Simulation summary

Within r²SCAN with HSE06 band edges, the point defect Mg$_\text{i}$ in hexagonal rubidium magnesium fluoride (remark: further charges may be stable) is found to have a zero phonon line (hole capture at charge +1) of 6.80 eV, a relaxation energy (hole capture at charge +1) of 1.55 eV, a mean phonon energy (hole capture at charge +1) of 46 meV, a lower bound on the Huang Rhys factor (hole capture at charge +1) of 33.5, a classical barrier to nonradiative capture (hole capture at charge +1) of 4.43 eV and an emission peak if radiative (hole capture at charge +1) of 5.25 eV.

Within DFT-HSE06, Cu$_{3}$(TeO$_{3}$)$_{2}$I$_{2}$ in C2/m is found to have a sizes of the largest moments within atomic spheres (Cu) of 0.72 μB.

Within MACE-MPA-0+D3(BJ) (machine-learned potential), BiPOS$_{2}$ in P4/nmm is found to have an energy of formation of -0.6 eV/atom.

The neutral point defect V$_\text{Cu}$ (site 2 of 3) in AuCu$_{5}$ in Cmmm (simulation box of 36 atoms) was studied in DFT-r2SCAN, where its mean outward shift of the defect site's first shell of neighbours equals -0.024 Å and its largest shift of a host atom equals 0.091 Å.

Sc$_{6}$IrCo$_{5}$ in Cmmm (+3% uniaxial strain parallel to [001]) was studied in PBEsol+DMFT, where its largest lasting moment of a d shell in the paramagnet equals 0.265 μB, its largest instantaneous moment of a d shell equals 1.420 μB and its mass enhancement of the quasiparticles equals 1.484.

ZrAgZnIn in Pmmm was studied in DFT-r2SCAN, where its states at the Fermi level equals 0.64 per eV per atom.

NaCuO in I4/mmm was studied in r²SCAN+U, where its net moment equals 0.0 μB/atom.

Within DFT-r2SCAN, V$_{2}$Ru$_{5}$Rh in I4/mmm is found to have an electrons per atom (filled shells, V 3d) of 3.8, a band centre from the Fermi level (filled shells, V 3d) of -2.10 eV, an electrons per atom (filled shells, Ru 4d) of 7.2, a band centre from the Fermi level (filled shells, Ru 4d) of -2.88 eV, an electrons per atom (filled shells, Rh 4d) of 8.2 and a band centre from the Fermi level (filled shells, Rh 4d) of -3.26 eV.

Within HSE06 + spin-orbit coupling, mobile electrons in Hf$_{3}$Ni$_{4}$Sb$_{4}$ in I$\bar{4}$2m is found to have a Seebeck coefficient at 300 K (doping 1e+18 per cm³) of -550 μV/K, a Seebeck coefficient at 300 K (doping 1e+19 per cm³) of -353 μV/K, a Seebeck coefficient at 300 K (doping 1e+20 per cm³) of -164 μV/K and a Seebeck coefficient at 300 K (doping 1e+21 per cm³) of -45 μV/K.

Within r²SCAN + spin-orbit coupling, ordered Hg$_{0.4}$Cd$_{0.4}$Zn$_{0.2}$Te in I$\bar{4}$m2 is found to have a valence spin splitting of 0.00 meV, a conduction spin splitting of 0.00 meV and a conduction spin splitting coefficient α of 0.09 eV Å.

Within DFT-r2SCAN, CuIn$_{2}$GeO$_{6}$ in P1 is found to have an elastic constant (C44) of 59.1 GPa, an elastic constant (C55) of 62.8 GPa, an elastic constant (C66) of 79.1 GPa, an elastic constant (C14) of -3.5 GPa, an elastic constant (C15) of -9.1 GPa and an elastic constant (C16) of 24.1 GPa.

Within r²SCAN+U+rVV10, TlSnVBr6 in P312 is found to have an energy above hull of 66 meV/atom, a density of 4.75 g/cm³ and a formation energy with spin-orbit coupling of -0.900 eV/atom.